Computed values

Sr5In in Pnma, (010) surface | DFT-r2SCAN (remark: on (010), next to Sr) | energy barrier for N2 dissociation from the molecularly adsorbed state (r²SCAN): 1.73 eV | r2SCAN TS energy for N2 dissociation relative to the gas-phase molecule and clean surface: -0.78 eV